Ga-jadeite (GaNaSi2O6) by a photodiode's simulation (drift-diffusion, with HSE06's gap and AMSET on r2SCAN's bands) => bandwidth-efficiency product 0.00 GHz, quantum efficiency at 193 nm 0.00 %